{"compound": "C10H8Br2CuN2", "space_group": "C2/c, No. 15", "method": "r2SCAN+rVV10", "field gradient Vzz (N) [×10²¹ V/m²]": -5.57, "field gradient's asymmetry (N)": 0.04, "quadrupole coupling size (N) [MHz]": 2.75, "highest NQR line (N) [MHz]": 2.09, "field gradient Vzz (Cu) [×10²¹ V/m²]": -9.22, "field gradient's asymmetry (Cu)": 0.01}
{"compound": "SmPtAs", "space_group": "P63/mmc, No. 194", "method": "r²SCAN", "field gradient Vzz (As) [×10²¹ V/m²]": -10.7, "field gradient's asymmetry (As)": 0.00, "quadrupole coupling size (As) [MHz]": 80.2, "highest NQR line (As) [MHz]": 40.1}
{"compound": "AgP2Se6", "space_group": "C2/c, No. 15", "method": "r2SCAN+rVV10", "field gradient Vzz (Ag) [×10²¹ V/m²]": -5.27, "field gradient's asymmetry (Ag)": 0.46, "field gradient Vzz (P) [×10²¹ V/m²]": -2.57, "field gradient's asymmetry (P)": 0.83}
{"compound": "Zr2GaP", "space_group": "P21/m, No. 11", "method": "r²SCAN", "field gradient Vzz (Ga) [×10²¹ V/m²]": -7.57, "field gradient's asymmetry (Ga)": 0.25, "quadrupole coupling size (Ga) [MHz]": 31.3, "highest NQR line (Ga) [MHz]": 15.8, "field gradient Vzz (P) [×10²¹ V/m²]": -2.75, "field gradient's asymmetry (P)": 0.98}
{"compound": "Nb12Sn3Sb", "space_group": "Pmmm, No. 47", "method": "r²SCAN", "field gradient Vzz (Sb) [×10²¹ V/m²]": 0.03}
{"compound": "Y2Mg3In4", "space_group": "Cmce, No. 64", "method": "r²SCAN", "field gradient Vzz (Y) [×10²¹ V/m²]": 4.73, "field gradient's asymmetry (Y)": 0.09}
{"compound": "copper tungstate", "space_group": "P-1, No. 2", "method": "r2SCAN+U", "field gradient Vzz (Cu) [×10²¹ V/m²]": -16.1, "field gradient's asymmetry (Cu)": 0.03, "quadrupole coupling size (Cu) [MHz]": 85.4, "highest NQR line (Cu) [MHz]": 42.7, "field gradient Vzz (W) [×10²¹ V/m²]": 21.7, "field gradient's asymmetry (W)": 0.94}
{"compound": "Mg2VSbO6", "space_group": "R3, No. 146", "method": "r²SCAN", "field gradient Vzz (V) [×10²¹ V/m²]": 8.17, "field gradient's asymmetry (V)": 0.03, "quadrupole coupling size (V) [MHz]": 10.3, "highest NQR line (V) [MHz]": 2.20, "field gradient Vzz (Sb) [×10²¹ V/m²]": 0.28, "field gradient's asymmetry (Sb)": 0.08}
{"compound": "BaAu10Sn", "space_group": "Pmmm, No. 47", "method": "r²SCAN", "field gradient Vzz (Ba) [×10²¹ V/m²]": 6.75, "field gradient's asymmetry (Ba)": 0.54, "quadrupole coupling size (Ba) [MHz]": 38.5, "highest NQR line (Ba) [MHz]": 20.2, "field gradient Vzz (Sn) [×10²¹ V/m²]": 10.9, "field gradient's asymmetry (Sn)": 0.82}
{"compound": "SrCu3O4", "space_group": "Pm-3n, No. 223", "method": "r2SCAN+U", "field gradient Vzz (Sr) [×10²¹ V/m²]": 0.159, "field gradient's asymmetry (Sr)": 0.38, "quadrupole coupling size (Sr) [MHz]": 1.17, "highest NQR line (Sr) [MHz]": 0.193, "field gradient Vzz (Cu) [×10²¹ V/m²]": -4.56, "field gradient's asymmetry (Cu)": 0.07}
{"compound": "ZrCo5Ga7", "space_group": "Imm2, No. 44", "method": "r²SCAN", "field gradient Vzz (Zr) [×10²¹ V/m²]": -1.76, "field gradient's asymmetry (Zr)": 0.08, "quadrupole coupling size (Zr) [MHz]": 7.51, "highest NQR line (Zr) [MHz]": 2.25}
{"compound": "SmCuP2", "space_group": "I4/mmm, No. 139", "method": "r²SCAN", "field gradient Vzz (Cu) [×10²¹ V/m²]": 0.85, "field gradient's asymmetry (Cu)": 0.00, "quadrupole coupling size (Cu) [MHz]": 4.52, "highest NQR line (Cu) [MHz]": 2.26}
{"compound": "Mn3Nb(PO4)6", "space_group": "R3, No. 146", "method": "r2SCAN+U", "field gradient Vzz (Nb) [×10²¹ V/m²]": 0.04, "field gradient's asymmetry (Nb)": 0.00, "quadrupole coupling size (Nb) [MHz]": 0.340, "highest NQR line (Nb) [MHz]": 0.057}
{"compound": "SrCa2F7", "space_group": "Cm", "method": "r²SCAN", "field gradient Vzz (Sr) [×10²¹ V/m²]": 3.18, "field gradient's asymmetry (Sr)": 0.79, "quadrupole coupling size (Sr) [MHz]": 23.5, "highest NQR line (Sr) [MHz]": 3.70}
{"compound": "KGaSb4", "space_group": "Pnma, No. 62", "method": "r2SCAN+rVV10", "field gradient Vzz (K) [×10²¹ V/m²]": 0.32, "field gradient's asymmetry (K)": 0.82, "quadrupole coupling size (K) [MHz]": 0.474, "highest NQR line (K) [MHz]": 0.262, "field gradient Vzz (Ga) [×10²¹ V/m²]": 0.73, "field gradient's asymmetry (Ga)": 0.19}
{"compound": "Ra2GdAg5S6", "space_group": "C2/m, No. 12", "method": "r²SCAN", "field gradient Vzz (Ra) [×10²¹ V/m²]": -5.44, "field gradient's asymmetry (Ra)": 0.86, "field gradient Vzz (Gd) [×10²¹ V/m²]": 6.13, "field gradient's asymmetry (Gd)": 0.48, "quadrupole coupling size (Gd) [MHz]": 188, "highest NQR line (Gd) [MHz]": 97.6}